formula  symmetry  theory  result  expt.
tetragonal BeH2  No. 92  HSE06  calculated least direct gap 6.45 eV; density 0.78 g/cm³; energy above competing phases 5 meV/atom  BeH2 (amorphous): density = 0.65 g/cm³ (298 K)
monoclinic NiPt2O2(AsO4)  No. 15  HSE06  calculated least direct gap 0.38 eV  -
cubic Sr2YRuO6  No. 225  HSE06  calculated least direct gap 2.41 eV  -
orthorhombic KNaMnO2  No. 66  r2SCAN+U  calculated least direct gap 1.89 eV  -